Simulation summary

* La₂Au₄GeSi₃ (112) [P-4m2], terminated by AuSi over La₂Au₂GeSi: DFT-r2SCAN outer atoms move out from slab middle (Au) -0.34 Å, outer atoms move out from slab middle (Si) -0.09 Å
* V6C2N [P-31m], (10-10) surface, ending in half a plane of V2N over V2C: DFT-r2SCAN outer atoms move out from slab middle (V) -0.26 Å, outer atoms move out from slab middle (N) -0.09 Å
* B2 RhGa (100), terminated by half a layer of Ga over Rh: DFT-r2SCAN outer atoms move out from slab middle (Ga) -0.25 Å
* MgHgCd₂Se₄ (101) [I-42m], terminated by half a layer of Hg over Se: r2SCAN+rVV10 outer atoms move out from slab middle (Hg) -1.20 Å
* C₁₈H₁₀CuN₄O₄ (01-2) [P-1], terminated by H (out of OH₂) over H, C, OH (out of OH₂) and NH: r2SCAN+rVV10 outer atoms move out from slab middle (H) 0.03 Å
* RbB₅O₆(OH)₄·2H₂O (010) [Aea2], terminated by H over H: r2SCAN+rVV10 outer atoms move out from slab middle (H) 0.07 Å
* Sr₄BiAsO (110) [I4mm], terminated by half a layer of Sr over Sr₂BiAsO: r2SCAN+rVV10 outer atoms move out from slab middle (Sr) -0.27 Å
* CdZn4Se4S [Imm2], (010) surface, ending in Zn over Se, Se, Zn and CdS: DFT-r2SCAN outer atoms move out from slab middle (Zn) -0.52 Å
* FeOSe (100) [P2₁/c], terminated by Se over Fe: DFT-r2SCAN outer atoms move out from slab middle (Se) 0.11 Å
* manganese trifluoride (MnF₃) [C2/c], (11-1) facet, terminated by F over 2 F: r2SCAN+U outer atoms move out from slab middle (F) -0.03 Å
* hafnium dioxide (HfO₂) [P4₂/nmc], (101) facet, terminated by O over O and 2 Hf: DFT-r2SCAN outer atoms move out from slab middle (O) 0.01 Å
* Cr5Se8 [C2/m], (20-1) surface, ending in half a plane of Cr over 3 Se: DFT-r2SCAN outer atoms move out from slab middle (Cr) -0.32 Å
* CaPb₂UO₆ (001) [P2₁/c], terminated by PbO over O: DFT-r2SCAN outer atoms move out from slab middle (O) -0.30 Å, outer atoms move out from slab middle (Pb) -0.27 Å
* PuB6 [Pm-3m], (110) surface, ending in half a plane of PuB2 over 2 B: DFT-r2SCAN outer atoms move out from slab middle (B) -0.07 Å, outer atoms move out from slab middle (Pu) -0.36 Å
* Ba₃Gd₂O₇ (001) [I4/mmm], terminated by O over Ba: DFT-r2SCAN outer atoms move out from slab middle (O) -0.03 Å
* CuTaS3 [Pnma], (102) surface, ending in Cu over S, S, S, Ta, Ta, S and Cu: DFT-r2SCAN outer atoms move out from slab middle (Cu) -0.25 Å
* GeF2 [Pnma], (120) surface, ending in F over Ge: r2SCAN+rVV10 outer atoms move out from slab middle (F) -0.83 Å
* DyNiP (10-10) [P6₃/mmc], terminated by 0.5 Dy (out of 2 Dy) over Ni (out of NiP), P (out of NiP), 1.5 Dy (out of 2 Dy) and NiP: DFT-r2SCAN outer atoms move out from slab middle (Dy) -0.36 Å
* SrCu₂O₃ (111) [Cmmm], terminated by O over Cu: DFT-r2SCAN outer atoms move out from slab middle (O) -0.24 Å
* Y3Pd20P6 [Fm-3m], (111) surface, ending in 3 Pd over 3 Pd and 3 P: DFT-r2SCAN outer atoms move out from slab middle (Pd) -0.22 Å
* AsTeSe [C2/m], (20-1) surface, ending in Se over Te: r2SCAN+rVV10 outer atoms move out from slab middle (Se) 0.02 Å
* NbAu (001) [Cmme], terminated by Au over Nb: DFT-r2SCAN outer atoms move out from slab middle (Au) -0.05 Å
* alpha-Sr₂GeN₂ (100), terminated by Ge over N: DFT-r2SCAN outer atoms move out from slab middle (Ge) 0.15 Å
* fluorite-type PtGa2 [Fm-3m], (110) surface, ending in PtGa2 over PtGa2: DFT-r2SCAN outer atoms move out from slab middle (Pt) -0.09 Å, outer atoms move out from slab middle (Ga) -0.03 Å